r2SCAN+U gives Fe1 Ni2 O6 Sb1 in R3 a unit cell volume (hexagonal axes, 30 atoms) of 314.4 Å³ and a volume per atom of 10.48 Å³.
DFT (PBE) predicts that Na1 S2 Ti1 in R3̄m has a unit cell volume (hexagonal axes) of 219.2 Å³, a number of formula units Z of 3 and a volume per atom of 18.27 Å³.
r2SCAN meta-GGA predicts that H1 Li1 in P4₂/mnm has a unit cell volume of 81.84 Å³, a number of formula units Z of 4 and a volume per atom of 10.23 Å³.
r2SCAN meta-GGA predicts that modified spinel Zn₂SiO₄ has a volume of the conventional unit cell (Z = 8) of 555.8 Å³ and a volume per atom of 9.925 Å³.